Computed values

r2SCAN+rVV10 gives RuSeSi (space group #31) a density of 7.04 g/cm³, an energy above competing phases of 163 meV/atom and a cohesive energy of 5.17 eV/atom.
r2SCAN predicts that O6Si2Zr (space group #162) has a density of 4.79 g/cm³ and an energy above competing phases of 134 meV/atom.